Within r2SCAN meta-GGA, Co3AuAl4 [#123] is found to have a local magnetic moment on Au of 0.05 μ_B and a local magnetic moment on Al of -0.03 μ_B. Within r2SCAN meta-GGA, Nb2Co7 [#69] is found to have a local magnetic moment on Nb of -0.29 μ_B. K3CdF6 [#14] was studied in r2SCAN meta-GGA, where its local magnetic moment on Cd equals 0.20 μ_B. CoPd2Ag [R-3m] was studied in r2SCAN meta-GGA, where its local magnetic moment on Co equals 2.25 μ_B and its local magnetic moment on Pd equals 0.19 μ_B. Eu2MgIrO6 [P21/c] was studied in r2SCAN meta-GGA, where its local magnetic moment on Eu equals 6.21 μ_B and its local magnetic moment on Ir equals -0.69 μ_B. Within r2SCAN meta-GGA, Li3Mn2NpSe6 [#12] is found to have a local magnetic moment on Mn of 4.22 μ_B and a local magnetic moment on Np of 3.15 μ_B. Rb3Tl3PuBr8 [#166] was studied in r2SCAN+U, where its local magnetic moment on Pu equals 5.58 μ_B. TiFe2Al5 [#139] was studied in r2SCAN meta-GGA, where its local magnetic moment on Ti equals -0.03 μ_B and its local magnetic moment on Fe equals 2.47 μ_B. C14H32B2MnO18 [#2] was studied in r2SCAN+rVV10, where its local magnetic moment on Mn equals 4.23 μ_B. Within r2SCAN+rVV10, RbNp2SbS8 [#8] is found to have a local magnetic moment on Np of 2.93 μ_B. Within r2SCAN meta-GGA, Sr5Zn2Al [#140] is found to have a local magnetic moment on Al of -0.11 μ_B. Cu2SbF8 [#12] was studied in r2SCAN+U, where its local magnetic moment on Cu equals 0.42 μ_B. C15b ZrNi5 was studied in r2SCAN meta-GGA, where its local magnetic moment on Zr equals -0.11 μ_B. Within r2SCAN+U+rVV10, Cs2KCu2Br6 [#12] is found to have a local magnetic moment on Cu of 0.25 μ_B. Within r2SCAN meta-GGA, TiNb2Mn3 [#123] is found to have a local magnetic moment on Ti of -0.29 μ_B and a local magnetic moment on Nb of -0.20 μ_B. MnFe2Co [#139] was studied in r2SCAN meta-GGA, where its local magnetic moment on Mn equals -3.55 μ_B, its local magnetic moment on Fe equals 2.65 μ_B and its local magnetic moment on Co equals 1.41 μ_B. MnFe2Pd6 [#12] was studied in r2SCAN meta-GGA, where its local magnetic moment on Mn equals 4.05 μ_B and its local magnetic moment on Fe equals 3.46 μ_B. Fr2AmO3 [#36] was studied in r2SCAN meta-GGA, where its local magnetic moment on Am equals 4.40 μ_B. Within r2SCAN+U, LiInUCl6 [#163] is found to have a local magnetic moment on U of 1.89 μ_B. Within r2SCAN meta-GGA, Ti2FeIr [#123] is found to have a local magnetic moment on Ti of -0.45 μ_B, a local magnetic moment on Fe of 2.03 μ_B and a local magnetic moment on Ir of 0.18 μ_B. Ta2V11 [#166] was studied in r2SCAN meta-GGA, where its local magnetic moment on Ta equals -0.05 μ_B. Within r2SCAN meta-GGA, ZnGaCr4Se8 [#216] is found to have a local magnetic moment on Ga of 0.05 μ_B and a local magnetic moment on Cr of 3.07 μ_B. Within r2SCAN+rVV10, TlPuBr4 [#12] is found to have a local magnetic moment on Pu of 4.80 μ_B. NaTlWF6 [#163] was studied in r2SCAN+U, where its local magnetic moment on W equals 0.95 μ_B and its local magnetic moment on F equals 0.03 μ_B. Within r2SCAN+rVV10, Fr2NaMnAs2 [#72] is found to have a local magnetic moment on Mn of 3.93 μ_B and a local magnetic moment on As of -0.12 μ_B. CaMg2Co9 [#166] was studied in r2SCAN meta-GGA, where its local magnetic moment on Ca equals -0.13 μ_B and its local magnetic moment on Mg equals -0.11 μ_B. HfFeCo4 [#216] was studied in r2SCAN meta-GGA, where its local magnetic moment on Hf equals -0.35 μ_B, its local magnetic moment on Fe equals 3.12 μ_B and its local magnetic moment on Co equals 1.72 μ_B. Within r2SCAN meta-GGA, Hf4NiIr3 [#139] is found to have a local magnetic moment on Ni of 0.26 μ_B. Gd2MnCrO6 [#14] was studied in r2SCAN+U, where its local magnetic moment on Gd equals 6.85 μ_B, its local magnetic moment on Cr equals -2.42 μ_B and its local magnetic moment on Mn equals -3.32 μ_B. Within r2SCAN+U, CeU3O8 [#65] is found to have a local magnetic moment on Ce of 0.81 μ_B. CsAmS4 [#125] was studied in r2SCAN+rVV10, where its local magnetic moment on Am equals 5.96 μ_B and its local magnetic moment on S equals -0.05 μ_B. Ni4CoPdSe8 [#216] was studied in r2SCAN meta-GGA, where its local magnetic moment on Ni equals -0.55 μ_B, its local magnetic moment on Co equals 1.94 μ_B and its local magnetic moment on Pd equals 0.17 μ_B.